Computed values

rock salt HfC was studied in PBEsol, where its unit cell volume equals 97.65 Å³, its number of formula units Z equals 4 and its volume per atom equals 12.21 Å³.

Within PBEsol, NbCoBa2O6 (No. 225) is found to have a conventional cell volume of 490.4 Å³ and a number of atoms in the cell of 40.

Within r2SCAN, RuNb3 (No. 123) is found to have a unit cell volume of 66.74 Å³, a number of atoms in the cell of 4 and a volume per atom of 16.68 Å³.

Within r²SCAN+D3(BJ)-ATM, Ga4TeSeS2 (Pm) is found to have a unit-cell volume of 200.2 Å³ and a number of formula units Z of 1.

Within PBEsol, Rb4ZrPtBr12 (P-3m1) is found to have a unit cell volume (18 atoms) of 596.5 Å³ and a volume per atom of 33.14 Å³.

NbTi (No. 123) was studied in PBEsol, where its cell volume equals 33.83 Å³, its number of atoms in the cell equals 2 and its volume per atom equals 16.92 Å³.

Within optB88-vdW, C5H3Cl2N (No. 42) is found to have a volume of the conventional unit cell (Z = 4) of 582.1 Å³.

NaFe2Cl7 (C2/c) was studied in r²SCAN+U+rVV10, where its volume of the conventional unit cell (40 atoms) equals 879.2 Å³.

Within PET-OMat-S (machine-learned potential), Zn6S2SeTe3 (No. 156) is found to have a unit cell volume (Z = 1) of 304.4 Å³.

ordered Cd0.5Hg0.5S (No. 115) was studied in PBE+D3, where its unit cell volume (4 atoms) equals 100.2 Å³.

ZnAuPtLi (No. 139) was studied in r²SCAN+rVV10, where its cell volume V equals 226.4 Å³, its number of atoms in the cell equals 16 and its volume per atom equals 14.15 Å³.

Mg4Sr2Ba2Si3Ge (No. 107) was studied in PBEsol, where its unit cell volume equals 634.1 Å³, its number of formula units Z equals 2 and its volume per atom equals 26.42 Å³.

Within r2SCAN, SnBa5S6 (No. 12) is found to have a unit cell volume (24 atoms) of 762.8 Å³.

Fe4Ti4H (No. 139) was studied in r2SCAN, where its unit cell volume equals 222.3 Å³ and its number of formula units Z equals 2.

Within r²SCAN+rVV10, BiRb3Br6 (No. 146) is found to have a cell volume V (hexagonal axes) of 1221 Å³ and a number of formula units Z of 3.

Nb5W4Co (P4/mmm) was studied in HSE06 (remark: not the ground state; doubtful), where its unit-cell volume equals 161.9 Å³, its number of atoms in the cell equals 10 and its volume per atom equals 16.19 Å³.

Within RPBE+D3, ordered InSe0.5S0.5 (No. 164) is found to have a unit cell volume of 229.3 Å³ and a number of atoms in the cell of 8.

Within LDA, YCuS2O8 (Amm2) is found to have a cell volume of 299.7 Å³ and a number of atoms in the cell of 24.

ZnPtRhHf (No. 119) was studied in PBEsol, where its volume of the unit cell (Z = 2) equals 122.4 Å³.

BiSn3In4Au4 (No. 6) was studied in HSEsol, where its unit cell volume (12 atoms) equals 291.2 Å³.

Within PET-OMat-S (machine-learned potential), Ni5Fe2Cr (No. 139) is found to have a unit cell volume of 178.9 Å³ and a number of atoms in the cell of 16.

Sc2NiSe5 (No. 164) was studied in r²SCAN+rVV10, where its conventional cell volume (Z = 8) equals 1391 Å³.

In4Sb2AsP (No. 111) was studied in PBE, where its cell volume V equals 254.4 Å³ and its number of formula units Z equals 1.

Within GFN1-xTB (tight binding), SnSi5C6 (No. 156) is found to have a unit cell volume (12 atoms) of 139.2 Å³.

Within PET-MAD-S 1.6 (machine-learned potential), InAu2RhLa4 (No. 166) is found to have a unit cell volume (hexagonal axes) of 630.3 Å³, a number of formula units Z of 3 and a volume per atom of 26.26 Å³.

Cu2SnS3 (Cc) was studied in r2SCAN, where its unit cell volume (24 atoms) equals 479.5 Å³.

Within r²SCAN+D3(BJ), TaO2At (Cmcm) is found to have a cell volume (Z = 4) of 317.0 Å³.

Within r2SCAN, Nb12Ge3Sb (Fm-3) is found to have a cell volume of 1114 Å³ and a number of formula units Z of 4.

Within r2SCAN, AlAu6 (No. 148) is found to have a unit cell volume (hexagonal axes, Z = 3) of 365.8 Å³.

ReMn3N4 (No. 215) was studied in r2SCAN, where its conventional cell volume (Z = 1) equals 96.24 Å³.

Within PBEsol, Al2AgCuS2Te2 (No. 1) is found to have a unit cell volume (8 atoms) of 187.5 Å³.

Within HSE06, GeO2 (No. 119) is found to have a unit-cell volume of 422.6 Å³, a number of atoms in the cell of 24 and a volume per atom of 17.61 Å³.